| Crystal | Symmetry | System | Theory | Remark | Result |
|---|---|---|---|---|---|
| Zr₃S₂Se₄ | C2/m | - | r2SCAN+D3(BJ) | - | formation energy per atom -1.68 eV atom⁻¹ |
| HfW₃Cl₁₀ | C2/m | - | r2SCAN+rVV10 | - | formation energy per atom -1.37 eV atom⁻¹ |
| Pd₇BiSb₂ | I4/mmm | - | r2SCAN | - | magnitude of the Sb quadrupole coupling constant 67.8 MHz; max. NQR freq. (Sb) 20.3 MHz |
| MgTiF₅ | C2/c | - | r2SCAN+U | - | paramagnetic Curie temperature θp -1.1 K |
| Zr₂Pd₂Al | C2/c | - | r2SCAN | - | density of states at the Fermi level 0.78 per eV per atom |
| Y3C4 | P4/mnc | - | r2SCAN | - | elastic modulus c11 238 GPa; elastic modulus c12 57.7 GPa; elastic modulus c13 61.4 GPa; elastic modulus c33 238 GPa; elastic modulus c44 58.1 GPa; elastic modulus c66 90.3 GPa |
| Nb₂AuB₂ | Cmmm | - | r2SCAN | - | electric field gradient (EFG) Vzz at niobium nuclei -5.05 ×10²¹ V/m²; niobium electric field gradient (EFG) asymmetry parameter 0.91; magnitude of the Nb quadrupole coupling constant 39.1 MHz; max. NQR freq. (Nb) 6.06 MHz |
| BaCr₂O₅ | Pmmn | - | CHGNet 0.3.0 (machine-learned potential) | - | lowest optical-branch frequency at the BZ center (negative for an imaginary mode) 44.03 cm-1 |
| Lu₅Ga₃ | P6₃/mcm | - | r2SCAN | - | Lu 5d PDOS at EF (states/eV/Lu atom) 1.16; Lu 4f PDOS at EF (states/eV/Lu atom) 0.005; Ga 4s PDOS at EF (states/eV/Ga atom) 0.021; Ga 4p PDOS at EF (states/eV/Ga atom) 0.84 |
| La2Ti3O9 | C2/m | electrons | r2SCAN with spin–orbit coupling | - | thermopower at 900 K for a doping level of 1e+18 cm⁻³ -688 uV/K; thermopower at 900 K for a doping level of 1e+19 cm⁻³ -490 uV/K; thermopower at 900 K for a doping level of 1e+20 cm⁻³ -293 uV/K; thermopower at 900 K for a doping level of 1e+21 cm⁻³ -112 uV/K |
| Li₂SrGeS₄ | I4̄2m | self-trapped hole (STH) | r2SCAN | no self-trapped carrier was found | E_trap 0.00 eV |
| C12H10CdN2O8 | P2/c | N vacancy | r2SCAN+rVV10 with HSE06 band edges | Its formation energy is below zero at every Fermi level, so either the crystal takes up this defect in bulk, or a competing phase that would limit it isn't listed | zero-phonon line for electron capture in charge state +1 1.91 eV; relaxation energy for electron capture in charge state +1 0.67 eV; mean phonon energy of the q → q − 1 electron-capture transition with q = +1 121 meV; configuration-coordinate crossing-point barrier for electron capture by the +1 charge state 0.58 eV; luminescence peak if a centre of charge +1 captures an electron radiatively 1.24 eV; emission bandwidth at room temperature for electron capture by a center of charge +1 0.67 eV |
| HfW₃N₄ | Pm3̄m | - | PBEsol+DMFT at 600 K, paramagnetic | - | DMFT mass renormalization 1.18; γ_DMFT per f.u. 11.9 mJ/(mol K²); instantaneous local moment from dynamical mean-field theory 1.64 μ_B; DMFT persistent local moment 0.18 μ_B; charge gap of the paramagnetic DMFT solution 0.0 eV |
| CsPbErBr₆ | P312 | - | HSE06 | 4f levels left out | theoretical VBM–CBM gap 4.91 eV |
| nowackiite (Cu₆Zn₃As₄S₁₂) | - | zinc-site cobalt, in the growth that favours it most | r2SCAN with HSE06 band edges | further charges may be stable | formation energy at the VBM for charge state 0 0.22 eV; formation energy at the VBM for charge state -1 1.20 eV |
| YbGaO3 | Pnma | - | PBEsol | - | crystallographic density Dx 8.970 g cm⁻³; average nearest-neighbor distance ⟨dNN⟩ 2.021 angstrom; lattice parameter a 5.519 angstrom; b-axis length 7.477 angstrom; unit-cell parameter c 5.217 angstrom; mean Ga-site bond distance (CN = 6) 1.987 angstrom |